DFT results

formula; symmetry; functional; result
K₃C₄S; P-3m1, no. 164; r2SCAN+rVV10; "shear modulus 25 GPa; Young's modulus 62 GPa"
CaCoSi₂O₆; C2/c, no. 15; r2SCAN+U; "shear modulus 64 GPa; Young's modulus 163 GPa"
Ca₃ScPt₄; P4/mmm, no. 123; DFT (r2SCAN); "shear modulus 30.3 GPa; Young's modulus 81.6 GPa; Poisson ratio 0.35; density 9.80 g/cm³; hydrostatic bulk modulus 88.3 GPa; universal anisotropy index 0.85"
Sc₄Ni₃Cu; P4/mmm, no. 123; DFT (r2SCAN); "shear modulus 48.0 GPa; Young's modulus 126 GPa; Poisson ratio 0.31; density 5.47 g/cm³; hydrostatic bulk modulus 111 GPa; universal anisotropy index 0.05"
Y3AlH4; P4/mmm; DFT (r2SCAN); "shear modulus 51 GPa; Young's modulus 126 GPa"
SmZrF7; P21; DFT (r2SCAN); "shear modulus 29.5 GPa; Young's modulus 74.5 GPa; Poisson ratio 0.26; density 4.27 g/cm³; hydrostatic bulk modulus 49.6 GPa; universal anisotropy index 3.4"
Cu₄GeO₄; P4₂/n, no. 86; DFT (r2SCAN); "shear modulus 22 GPa; Young's modulus 60 GPa"
Na₂ZnGeS₄; I-4, no. 82; DFT (r2SCAN); "shear modulus 10.8 GPa; Young's modulus 29.5 GPa; Poisson ratio 0.36; density 2.85 g/cm³; hydrostatic bulk modulus 31.1 GPa; universal anisotropy index 8.2"
Ba₂Ge₅Si₃O₁₈; P-6, no. 174; DFT (r2SCAN); "shear modulus 60.9 GPa; Young's modulus 157 GPa; Poisson ratio 0.29; density 4.43 g/cm³; hydrostatic bulk modulus 124 GPa; universal anisotropy index 0.06"
Ti₃Fe₂Ga; P4/mmm, no. 123; DFT (r2SCAN); "shear modulus 75.3 GPa; Young's modulus 189 GPa; Poisson ratio 0.25; density 6.34 g/cm³; hydrostatic bulk modulus 128 GPa; universal anisotropy index 0.06"
La₂O₂(O₂); C2/m, no. 12; DFT (r2SCAN); "shear modulus 53 GPa; Young's modulus 141 GPa"
SrCaAl₄O₈; Imm2, no. 44; DFT (r2SCAN); "shear modulus 54 GPa; Young's modulus 137 GPa"